Task: estimate the DFT (r2SCAN) result for LaY2ScO (P4/mmm, #123).
Answer: states at the Fermi level 0.87 per eV per atom

Q: What does DFT (r2SCAN) give for Ag2GeSiS4 (Pmn21) (remark: signs depend on the cell's orientation)?
A: The second-harmonic coefficient (d33) is 19.1 pm/V, the second-harmonic coefficient (d31) is -15.0 pm/V and the second-harmonic coefficient (d32) is -6.32 pm/V.

Q: What does DFT (LDA) give for ZrNiGe4 (P4/mmm, #123) (+1% equibiaxial strain in (001))?
A: The density of states within about 0.2 eV of the Fermi level is 0.457 states/eV per atom.

Task: estimate the r2SCAN+U+rVV10 result for HfVCl6 (P-31c, #163).
Answer: sizes of spin moments (with spin-orbit coupling, V) 2.46 μB

Task: estimate the r2SCAN+rVV10 result for triclinic IrTe2 (P-1, #2).
Answer: elastic constant (C11) 160 GPa, elastic constant (C12) 47.9 GPa, elastic constant (C13) 41.7 GPa, elastic constant (C22) 76.8 GPa, elastic constant (C23) 34.6 GPa and elastic constant (C33) 144 GPa

Task: estimate the DFT (r2SCAN) result for CuReF6 (Cc, #9).
Answer: nearest neighbours (Re–F) 1.91 Å and nearest neighbours (Cu–F) 1.93 Å

Q: What does hybrid DFT (HSE06) give for SrBiVO5 (P-1, #2)?
A: The calculated band gap is 4.03 eV.

Task: estimate the r2SCAN+D3(BJ) result for La3In2Ga (P-3m1) (+0.75% uniaxial strain along [11-20]).
Answer: volume 29.2 Å³ per atom

Task: estimate the r2SCAN+U result for Cr4OF11 (P1, #1).
Answer: mean Bader charge (Cr) 2.11 e, mean Bader charge (O) -0.80 e and mean Bader charge (F) -0.69 e

Q: What does HSE06+D3 give for ScSb (F-43m, #216)?
A: The electronic permittivity is 7.83, the lowest optical vibration at Γ is 230 cm⁻¹ and the highest vibration at Γ, with the longitudinal shift is 270 cm⁻¹.

Q: What does r2SCAN+rVV10 give for non-crystalline HfScSiOxNy (Hf:Sc:Si = 56:33:11, O:N = 50:50) (remark: a learned potential made the glass)?
A: The harmonic heat capacity (500 K) is 0.387 J/(g K) and the harmonic heat capacity (600 K) is 0.402 J/(g K).

Q: What does HSE06 + spin-orbit coupling give for Hf2Se3S3 (Pm, #6)?
A: The undoped Seebeck coefficient (best conducting, 600 K) is 430 μV/K, the undoped Seebeck coefficient (best conducting, 900 K) is 303 μV/K, the undoped Seebeck coefficient (second, 600 K) is -779 μV/K, the undoped Seebeck coefficient (second, 900 K) is -637 μV/K, the undoped Seebeck coefficient (third, 600 K) is 125 μV/K and the undoped Seebeck coefficient (third, 900 K) is 164 μV/K.

Q: What does DFT (r2SCAN) give for tin-119 Mössbauer spectra of CrSnF4 (C2/c, #15)?
A: The isomer shift against CaSnO3 or SnO2 (Sn) is 3.53 mm/s, the quadrupole splitting (Sn) is 1.94 mm/s, the field gradient Vzz (Sn) is -23.0 ×10²¹ V/m² and the field gradient's asymmetry (Sn) is 0.29.

Task: estimate the DFT (r2SCAN) result for LaYAu3 (Cmcm).
Answer: unscreened plasma energy of free electrons 3.50 eV, least unscreened plasma energy over polarisations 2.73 eV, lowest plasmon 11.95 eV, plasmonic quality −ε1/ε2 at 633 nm 0.74, sunlight absorbed by an opaque piece 38 % and daylight through a 10 nm film 40 %

Task: estimate the DFT (r2SCAN) result for Mg5NiPd2In2 (P4/mbm, #127).
Answer: interband ε2 (3 eV) 8.1 and interband ε2 (5 eV) 3.1

Q: What does DFT (r2SCAN) give for V3Cr2Ga2 (C2/m)?
A: The quadrupole coupling size (Ga) is 15.2 MHz and the highest NQR line (Ga) is 8.13 MHz.

Q: What does DFT (r2SCAN) give for Pt6Zn5Al (Immm, #71)?
A: The nearest neighbours (Pt–Al) is 2.61 Å and the nearest neighbours (Pt–Zn) is 2.64 Å.

Q: What does DFT-PBEsol give for MgSc2Zr (P4/mmm)?
A: The bulk modulus is 59 GPa.

Q: What does hybrid DFT (HSE06) give for LaOs3O9 (P-3c1)?
A: The calculated least direct gap is 1.99 eV, the density is 8.55 g/cm³ and the energy above competing phases is 39 meV/atom.

Q: What does DFT (LDA) give for Y2VAsO8 (I-4m2) (remark: doubtful: it includes the strain energy of another functional's geometry)?
A: The energy of formation is -3.07 eV per atom.

Task: estimate the r2SCAN+rVV10 result for AgSn5Te6 (C2/m, #12).
Answer: field gradient Vzz (Ag) -0.86 ×10²¹ V/m² and field gradient's asymmetry (Ag) 0.13

Task: estimate the DFT (r2SCAN) result for Hg2Mg2BeSe3Te2 (Cm, #8).
Answer: energy of formation -0.69 eV per atom

Q: What does r2SCAN+rVV10 give for TlH3Br4 (R-3c, #167)?
A: The volume is 24.5 Å³ per atom.

Task: estimate the SevenNet-l3i5 (machine-learned potential) result for Co2AgAl (P3m1, #156) (ε_[1-100] = +2%, uniaxial).
Answer: energy relative to the unstrained cell 1.654 meV/atom and uniaxial stress, positive in tension 1.927 GPa

Q: What does r2SCAN+rVV10 give for HgAsP (P-1)?
A: The unscreened plasma energy of free electrons is 4.42 eV, the least unscreened plasma energy over polarisations is 3.55 eV, the lowest plasmon is 15.37 eV, the sunlight absorbed by an opaque piece is 51 %, the daylight through a 10 nm film is 30 % and the width of hyperbolic range is 0.00 eV.

Task: estimate the DFT (r2SCAN) result for open-framework Si (Si24) (Cmcm, #63) (300 K).
Answer: median speed (heat carriers along the worst direction) 3.3 km/s and median lifetime (heat carriers along the worst direction) 100 ps

Task: estimate the r2SCAN with HSE06 band edges result for YPt2 on 4H-SiC(000-1) (remark: this method failed its lab check).
Answer: electron barrier 1.17 eV and hole barrier 1.97 eV

Q: What does DFT-PBEsol give for CaB2GeO6 (R-3, #148)?
A: The long-wavelength refractive index (mean over directions) is 1.828 and the birefringence (extraordinary less ordinary index) is -0.139.

Q: What does DFT (r2SCAN) give for Zr2CoPt (Amm2)?
A: The shear modulus is 45.6 GPa, the Young's modulus is 124 GPa, the Poisson ratio is 0.36, the density is 10.1 g/cm³, the hydrostatic bulk modulus is 152 GPa and the universal anisotropy index is 1.1.

Q: What does DFT (r2SCAN) give for Hf3Zn2Ga4 (C2/m, #12)?
A: The colour CIELAB (L*) is 76, the colour CIELAB (a*) is 1, the colour CIELAB (b*) is 2 and the colour CIELAB (C*) is 3.

Task: estimate the vdW-DF2 result for CoMn8 (I4/mmm, #139) (with the lattice vectors of CoNi8).
Answer: net moment 0.37 μB per atom

Task: estimate the DFT (r2SCAN) result for CsCr5Se8 (C2/m, #12).
Answer: field gradient Vzz (Cs) 9.20 ×10²¹ V/m², field gradient's asymmetry (Cs) 0.56, quadrupole coupling size (Cs) 0.763 MHz and highest NQR line (Cs) 0.158 MHz